Within r2SCAN+U+rVV10, CoLi3Na3Br8 [#166] is found to have a highest spin moment in any atom-centred sphere of 2.69 Bohr magnetons.